Computed values

We ran r²SCAN+rVV10 on amorphous Si0.46Al0.31Mg0.23Ox (remark: a learned potential made the glass) and found that its ρ is 2.681 g/cc, its elastic modulus (E) is 94.658 GPa, its mean cation coordination number is 4.322, its average bond length is 1.787 angstrom and its ΔE_form is -3.043 eV/atom.

We ran r²SCAN + spin-orbit coupling on holes in zircon-type ZrSiO4 and found that its peak thermoelectric power factor per relaxation time at 300 K is 9.8 ×10¹⁰ W/(m K² s), its peak thermoelectric power factor per relaxation time at 600 K is 35 ×10¹⁰ W/(m K² s) and its peak thermoelectric power factor per relaxation time at 900 K is 58 ×10¹⁰ W/(m K² s).

We ran r²SCAN+rVV10 on C12H8Br2CuN4Se2 (space group P-1) and found that its volume is 12.5 Å³/atom.

We ran r²SCAN+rVV10 on V2S (space group P4/nmm) and found that its optical dielectric constant (real part, 633 nm) is 3.0 and its optical dielectric constant (imaginary part, 633 nm) is 19.